Q: What does r²SCAN+rVV10 give for monoclinic barium silver fluoride (Ba2AgF7) in #12?
A: The ΔHf is -2.99 eV/atom.

Task: estimate the LDA result for hexagonal intermetallic RhAl in #194.
Answer: atomic volume 13.6 Å³/atom

Q: What does PBEsol give for tetragonal indium scandium aluminum nitride (InScAl2N4) in #82?
A: The direction-averaged n(0) is 2.451 and the birefringence Δn (ne − no) is -0.054.

Q: What does r²SCAN give for stannite-type Cu2HgSnTe4?
A: The theoretical energy band gap is 0.00 eV.